Computed values

* Bi$_{2}$Mg$_{2}$Rb [I4/mmm]: r2SCAN+rVV10 net moment 0.00 μB per atom
* Mn$_{2}$La$_{2}$O$_{7}$ [Cmc2$_{1}$]: r²SCAN (remark: the magnetic order is undecided) net moment 0.00 μB per atom
* Mg$_{5}$Sr [P6/mmm]: r²SCAN net moment 0.00 μB per atom
* CeGeO4 [I41/amd]: r2SCAN+rVV10 net moment 0.00 μB per atom
* MoZnTeO$_{6}$ [P2$_{1}$2$_{1}$2]: r2SCAN+D4 net moment 0.00 μB per atom
* Ca$_{2}$SrF$_{6}$ [P$\bar{3}$m1]: r2SCAN0 net moment 0.00 μB per atom
* CrZnF$_{6}$ [R$\bar{3}$]: r2SCAN+U net moment 0.25 μB per atom
* CuNaS [P6$_{3}$/mmc]: HSE06 net moment 0.00 μB per atom
* ZnCdSeS [R3m]: r2SCAN+rVV10 net moment 0.00 μB per atom
* Ru$_{2}$CaAs$_{2}$ [I4/mmm]: PBEsol net moment 0.00 μB per atom
* ordered In$_{0.5}$Al$_{0.5}$F$_{3}$ [R$\bar{3}$]: PBE net moment 0.00 μB per atom
* antiperovskite BiCa$_{3}$N [Pm$\bar{3}$m]: PBEsol net moment 0.00 μB per atom